With r²SCAN, we obtain for orthorhombic aluminium [Cmcm] a calculated electronic band gap of 0.00 eV. Measurements on Al (Fm-3m) find a band gap of 0 eV (a metal, no gap).

With HSE06, we obtain for orthorhombic chromium monoboride a mean density of states in a window of roughly ±0.2 eV centred on E$_F$ of 0.414 states/eV per atom and a Fermi-surface average of v$_F$ of 4.893 10⁵ m/s.

With r²SCAN, we obtain for ScHfCu [C2/m] an absolute local spin moment on Sc including SOC of 0.24 μB and a net μ$_{spin}$ (SOC) of 0.71 μB per formula unit.

Calculations on rhombohedral MnPdPt$_2$O$_6$ [R3] with r²SCAN+U yield a K$_0$ of 179 GPa.